[r2SCAN] Pd2Ag5Au4 (P2/m): CIE L* = 83, CIE 1976 a* coordinate = -1, color parameter b* = 5, chroma in the CIE L*a*b* colour space = 5